Simulation summary

When MnZr4 in I4/m, tetragonal is calculated with DFT-r2SCAN, the conventional cell volume is 204.8 Å³ and the number of atoms in the cell is 10. We ran MACE-MPA-0+D3(BJ) (machine-learned potential) on ferroelectric LiNbO3 in R3c and found that its conventional cell volume (hexagonal axes, 30 atoms) is 324.4 Å³.